Computed values

DFT-PBEsol run on Fe2InSb (P21) finished: unit cell volume = 125.8 Å³, number of formula units Z = 2
DFT (LDA) run on CaTl2I4 (C2/m) finished: unit cell volume = 517.7 Å³, number of atoms in the cell = 14, volume per atom = 36.98 Å³
DFT-r2SCAN run on PdTeSe (P21/m) finished: unit cell volume = 136.3 Å³, number of atoms in the cell = 6, volume per atom = 22.72 Å³
OFR2 run on MgCu2-type BaPt2 finished: unit cell volume (24 atoms) = 497.3 Å³
rVV10 run on Kr (P63/mmc) finished: unit cell volume (2 atoms) = 84.51 Å³
r2SCAN+rVV10 run on NaGa3SnP4 (P3m1) finished: unit cell volume = 194.0 Å³, number of atoms in the cell = 9
PET-OMAD-S (machine-learned potential) run on Cu5Sn (C2) finished: unit cell volume = 155.7 Å³, number of atoms in the cell = 12, volume per atom = 12.97 Å³
rVV10 run on HfZrCl4 (Pm) finished: unit cell volume = 129.3 Å³, number of formula units Z = 1